Simulation summary

[r2SCAN+rVV10 with HSE06 band edges] Au3 Nb1 Te4 [No. 215], Te interstitial: zero phonon line (hole capture at charge -1) = 0.89 eV, relaxation energy (hole capture at charge -1) = 0.07 eV, emission peak if radiative (hole capture at charge -1) = 0.82 eV, emission width at 300 K (hole capture at charge -1) = 0.14 eV
[r2SCAN+rVV10] YPt3(110)/AlAs(110): shortest distance across = 2.39 Å, interface dipole = 0.12 eV
[r²SCAN] Ca2 N4 Na1 Tc1 [No. 31]: energy above hull = 0.0 meV/atom, cohesive energy = 4.64 eV/atom, density = 3.32 g/cm³
[r2SCAN+rVV10] K1 Nb1 P1 Se5 [No. 12]: formation energy = -0.8 eV per atom